DFT results

We ran r²SCAN on BaZnSi (space group P63/mmc, hexagonal) and found that its cell volume is 161.3 Å³ and its number of formula units Z is 2. We ran PET-MAD-S 1.6+D3(BJ) (machine-learned potential) on LuSc5Ta2O14 (space group C2, monoclinic) and found that its unit cell volume is 508.8 Å³ and its number of formula units Z is 2. When Ba3In2O5Se (space group P4/mmm, tetragonal) is calculated with r²SCAN, the unit cell volume (Z = 1) is 208.7 Å³. We ran r²SCAN on TaNbCo6 (space group Fm-3m, cubic) and found that its unit cell volume is 373.8 Å³ and its number of formula units Z is 4. When Ti2GeSi (space group Pmma, orthorhombic) is calculated with HSE12+SOC, the unit cell volume is 137.4 Å³ and the number of formula units Z is 2. We ran PBE on L12 AuCu3 (space group Pm-3m, cubic) and found that its unit cell volume is 54.10 Å³, its number of formula units Z is 1 and its volume per atom is 13.52 Å³. When half-Heusler TaRuSb is calculated with r²SCAN+SOC, the unit cell volume is 233.0 Å³, the number of atoms in the cell is 12 and the volume per atom is 19.41 Å³. We ran PET-OMat-S (machine-learned potential) on γ-Nb4N3 and found that its unit-cell volume (14 atoms) is 170.9 Å³. We ran PBE on Au2Pb (space group I41/amd, tetragonal) and found that its volume of the conventional unit cell (Z = 4) is 268.7 Å³. When Sr2Ni3P4 (space group P-4m2, tetragonal) is calculated with PBEsol, the volume of the unit cell (9 atoms) is 145.6 Å³. When Mg2Hf4CN (space group P-3m1, trigonal) is calculated with r²SCAN, the cell volume (8 atoms) is 141.9 Å³. When Ge7Sn (space group P3m1, trigonal) is calculated with PBEsol, the cell volume is 194.6 Å³ and the number of formula units Z is 1. We ran PBEsol on HfWTi2Si4 (space group Pm, monoclinic) and found that its unit-cell volume is 119.0 Å³ and its number of atoms in the cell is 8. We ran HSE06+D3(BJ) on VTe2 (space group P63mc, hexagonal) (remark: doubtful) and found that its unit cell volume is 144.7 Å³ and its number of atoms in the cell is 6. We ran r²SCAN on Ta4Mo9Sb4 (space group C2/m, monoclinic) and found that its volume of the unit cell (34 atoms) is 616.4 Å³. We ran MACE-MPA-0 (machine-learned potential) on PbGa2O4 (space group Cc, monoclinic) and found that its volume of the unit cell is 445.1 Å³, its number of atoms in the cell is 28 and its volume per atom is 15.89 Å³. We ran r²SCAN on RbInSn2Se6 (space group P1) and found that its unit cell volume is 326.8 Å³ and its number of formula units Z is 1. We ran PET-OMat-S (machine-learned potential) on InAlN2 (space group Cm) and found that its unit cell volume is 314.7 Å³ and its number of atoms in the cell is 24. We ran PET-OMat-S (machine-learned potential) on TiOF (space group P41212, tetragonal) and found that its volume of the unit cell is 141.7 Å³, its number of formula units Z is 4 and its volume per atom is 11.81 Å³. We ran PBE on B33 NiTi and found that its volume of the conventional unit cell is 110.4 Å³ and its number of formula units Z is 4. When MnCrO4 (space group Cmcm, orthorhombic) is calculated with r²SCAN, the volume of the conventional unit cell is 292.8 Å³ and the number of atoms in the cell is 24. We ran PET-OMat-S (machine-learned potential) on NbTi3Si2Ge2 (space group Pmmm, orthorhombic) and found that its volume of the unit cell (Z = 1) is 126.4 Å³ and its volume per atom is 15.80 Å³. We ran r²SCAN on BaPtSi3 (space group I4mm) and found that its volume of the conventional unit cell is 197.1 Å³ and its number of formula units Z is 2. When W (space group Im-3m) is calculated with PET-OMAD-S (machine-learned potential), the cell volume (2 atoms) is 31.41 Å³.